{"compound": "triclinic Mg₃Al₄Mo(HPO₄)₄(PO₄)₄·8H₂O", "space_group": "P1", "method": "PBE0", "mass density [g/cc]": 2.45, "energy above the convex hull of competing phases [meV/atom]": 37}
{"compound": "tetragonal ordered Hg₀.₂₅Cd₀.₇₅Te", "space_group": "I4̄2m", "system": "missing Cd atom, Wyckoff site 2b, x = 0, y = 0, z = 0.5, growth conditions minimizing the defect formation energy", "method": "r2SCAN+rVV10 with HSE06 band edges", "remark": "further charges may be stable", "charge-state +2 formation energy (E_F at the VB maximum) [eV]": 1.31, "charge-state 0 formation energy (E_F at the VB maximum) [eV]": 1.46, "charge-state -2 formation energy (E_F at the VB maximum) [eV]": 2.22}
{"compound": "tetragonal InTi₂Hf", "space_group": "P4/mmm", "method": "LDA", "DOS near E_F (about ±0.2 eV) [states/eV per atom]": 0.939}
{"compound": "Ca4BiAsO", "space_group": "I4mm", "system": "at 300 K", "method": "r²SCAN", "third-order force as a percentage of the second-order force for classical thermal displacements": 16, "100 × τ_4ph⁻¹/τ_total⁻¹ for heat-carrying modes": 8, "off-diagonal contribution to lattice thermal conductivity in percent": 5}